Calculated properties

DyBi2O4I [P4/mmm], Bi on Dy's site
functional: r2SCAN with HSE06 band edges
remark: further charges may be stable
ZPL energy for electron capture by the +1 charge state: 2.01 eV
avg. phonon energy (e⁻ capture at q = +1): 64 meV

Rb₂Mg₅As₄ [Cmcm], point defect Sc(Mg), Wyckoff position 8f (0, 0.36, 0.61)
functional: r2SCAN+rVV10 with HSE06 band edges
remark: further charges may be stable
zero-phonon line (ZPL) for hole capture at q = 0: 1.73 eV
relaxation energy E_rel (hole capture, initial charge 0): 0.26 eV
average phonon energy for hole capture in charge state 0: 31 meV
lower limit on the Huang–Rhys factor for hole capture by a center of charge 0: 8.3
classical barrier for nonradiative hole capture in charge state 0: 2.07 eV
luminescence band maximum for radiative capture of a hole by the defect with charge 0: 1.47 eV

Zr₂SeS₃ [C2/m], point defect Seᵢ
functional: r2SCAN+rVV10 with HSE06 band edges
remark: further charges may be stable
zero-phonon line (ZPL) for hole capture at q = -2: 0.77 eV
classical barrier for nonradiative hole capture in charge state -2: 0.07 eV

CdAlAsSe [R3m], point defect Vac(Se)
functional: r2SCAN+rVV10 with HSE06 band edges
ZPL energy for electron capture by the +2 charge state: 1.31 eV
reorganisation energy λ for electron capture by a centre of charge +2: 0.92 eV
avg. phonon energy (e⁻ capture at q = +2): 10 meV
lower bound on the electron–phonon coupling strength (Huang–Rhys S) for electron capture at defect charge +2: 89.0
classical electron capture barrier for charge state +2: 0.04 eV

zinc silicate-II, point defect Znᵢ
functional: r2SCAN with HSE06 band edges
remark: further charges may be stable
zero-phonon line (ZPL) for hole capture at q = +1: 3.84 eV
relaxation energy E_rel (hole capture, initial charge +1): 1.18 eV
average phonon energy for hole capture in charge state +1: 56 meV
lower limit on the Huang–Rhys factor for hole capture by a center of charge +1: 21.0
luminescence band maximum for radiative capture of a hole by the defect with charge +1: 2.66 eV

AgP₁₅ [P1̄], point defect Si(P), on the 2i (0.37, 0.55, 0.63) site
functional: r2SCAN+rVV10 with HSE06 band edges
ZPL energy for electron capture by the 0 charge state: 0.91 eV
reorganisation energy λ for electron capture by a centre of charge 0: 0.13 eV
avg. phonon energy (e⁻ capture at q = 0): 31 meV
lower bound on the electron–phonon coupling strength (Huang–Rhys S) for electron capture at defect charge 0: 4.2
classical electron capture barrier for charge state 0: 1.16 eV
PL peak position for radiative electron capture by the 0 charge state: 0.78 eV

2H-barium nickelate [P6₃/mmc], point defect Hᵢ
functional: r2SCAN with HSE06 band edges
zero-phonon line (ZPL) for hole capture at q = 0: 2.41 eV
relaxation energy E_rel (hole capture, initial charge 0): 1.44 eV
luminescence band maximum for radiative capture of a hole by the defect with charge 0: 0.98 eV
emission linewidth at 300 K for hole capture by the 0 charge state: 0.70 eV

BaLa₂PtO₅ [P4/mbm], point defect Pt(La)
functional: r2SCAN with HSE06 band edges
ZPL energy for electron capture by the -1 charge state: 1.89 eV
reorganisation energy λ for electron capture by a centre of charge -1: 1.72 eV
avg. phonon energy (e⁻ capture at q = -1): 34 meV
lower bound on the electron–phonon coupling strength (Huang–Rhys S) for electron capture at defect charge -1: 50.6
classical electron capture barrier for charge state -1: 0.00 eV